First-principles data

Calculations on IrSiP [Pmn21] with r2SCAN yield a unit-cell volume of 90.96 Å³, a number of formula units Z of 2 and a volume per atom of 15.16 Å³.
With r2SCAN, we obtain for ThOS (thorium oxysulfide) [P4/nmm] a unit-cell volume (Z = 2) of 107.1 Å³.
With r2SCAN+rVV10, we obtain for Na3Y3(BO3)4 [P63mc] a unit-cell volume (Z = 2) of 594.4 Å³.
With PBE+U, we obtain for Sr4LaV5O15 [C2/m] a unit-cell volume (Z = 2) of 605.0 Å³.